DFT results

r2SCAN+U predicts that RbFeIrO6 (C2) has a conduction-band effective mass of 4.50 m_e. PET-OMat-S (machine-learned potential) gives ZrCuAl2 (P4/mmm) a bulk modulus of 110 GPa. r2SCAN+rVV10 predicts that Cs4PaO5 (I4) has a partial DOS of Pa 6d states at E_F per eV and Pa atom of 0.009, a partial DOS of Pa 5f states at E_F per eV and Pa atom of 0.49 and a partial DOS of O 2p states at E_F per eV and O atom of 1.09. r²SCAN gives AlAsO4 (Fd-3m) a heat of formation of -1.92 eV atom⁻¹. In experiments on AlAsO4 (P3121), the formation enthalpy is -1431.1 kJ/mol (298.15 K). r²SCAN gives Y2ScCBi (P4/mmm) a zz component of the C electric-field-gradient tensor in its principal axis system of -0.27 ×10²¹ V/m², a quadrupole asymmetry parameter for carbon of 0.00, a zz component of the Bi electric-field-gradient tensor in its principal axis system of -18.7 ×10²¹ V/m², a quadrupole asymmetry parameter for bismuth of 0.00, a magnitude of the Bi quadrupole coupling constant of 191 MHz and a highest zero-field quadrupole resonance frequency of the Bi nuclei of 31.8 MHz. r2SCAN+rVV10 gives Ba2AuAs (R3m) a single-crystal elastic constant C11 of 45.5 GPa, a single-crystal elastic constant C12 of 21.3 GPa, a single-crystal elastic constant C13 of 17.9 GPa, a single-crystal elastic constant C33 of 45.1 GPa, a single-crystal elastic constant C44 of 15.6 GPa and a single-crystal elastic constant C14 of -3.3 GPa. HSE gives NiSi(100)/Si(111) interface with N substituted for Si (1.3×10¹⁴ cm⁻²) (remark: another sort of site lies lower; the contact is strongly strained; an idealized interface; the same calculation in r2SCAN failed its lab check) a segregation energy E_seg from the NiSi interior of -3.65 eV. r2SCAN+rVV10 predicts that PdPt3S8 (R-3m) has a formation energy relative to the convex hull of 34 meV/atom, a cohesive energy of the solid of 4.34 eV atom⁻¹, a ρ of 6.64 g cm⁻³ and a ΔH_f (incl. SOC) of -0.388 eV atom⁻¹. HSE06 with spin–orbit coupling predicts that holes in CaGeF6 (R-3) (remark: The holes are so heavy that they may hop rather than move in bands, which the calculation assumes) has a thermopower at 600 K for a doping level of 1e+18 cm⁻³ of 968 μV K⁻¹, a thermopower at 600 K for a doping level of 1e+19 cm⁻³ of 770 μV K⁻¹, a thermopower at 600 K for a doping level of 1e+20 cm⁻³ of 571 μV K⁻¹ and a thermopower at 600 K for a doping level of 1e+21 cm⁻³ of 373 μV K⁻¹. r²SCAN gives BaCd2 (Imma) a ρ (I ∥ a) at 300 K of 62 μΩ·cm, a resistivity ρ_b at T = 300 K of 95 μΩ·cm and a c-axis resistivity at 300 K of 80 μΩ·cm. r²SCAN predicts that Ba2HCl2F (P4/nmm) has a ΔE(VB1–VB2) of 0.00 eV. DD-RSH-CAM gives the H interstitial in Sc2SeS2 (Immm) a (+1/−1) charge transition level above the VBM of 2.12 eV and a (+1/−1) charge transition level below the CBM of 0.33 eV.